| Compound | Symmetry | Theory | Result |
|---|---|---|---|
| Mg6S5Te | Cm, No. 8 | r2SCAN meta-GGA | unit cell volume (Z = 2) 583.4 Å³ |
| Zr2WMo3N6 | P312, No. 149 | HSE06 hybrid DFT | cell volume V (12 atoms) 125.8 Å³ |
| löllingite (FeAs2) | - | GGA-PBEsol | volume of the unit cell (Z = 2) 88.71 Å³ |
| Ra5ThAu2Hg2 | P4/mmm, No. 123 | GGA-PBEsol | conventional cell volume 375.7 Å³; number of atoms in the cell 10 |